First-principles data

Crystal  Space group  Theory  Result
F3 Pb1 Rb1  Cmcm  r²SCAN+rVV10  cell volume V (20 atoms) 393.6 Å³
Ir1 Ni2 Pt1 Sc2  P-1  r2SCAN  unit cell volume (6 atoms) 90.68 Å³
KSrBiBr6  P312  r2SCAN  cell volume V 355.4 Å³; number of atoms in the cell 9
As2 Zn3  P4_2/nmc  PBEsol  volume of the conventional unit cell (40 atoms) 799.4 Å³
K2NaTlI4  P2/m  PET-OMat-S (machine-learned potential)  volume of the unit cell 347.3 Å³; number of formula units Z 1
Al2 Ru1 Zr1  F-43m  vdW-DF-cx  cell volume V 254.5 Å³; number of formula units Z 4
Ti2WN3  Immm  SevenNet-l3i5 (machine-learned potential)  unit cell volume 118.1 Å³; number of atoms in the cell 12
Al1 Ni2 Tl1  P4/mmm  PBE  cell volume V 58.36 Å³; number of formula units Z 1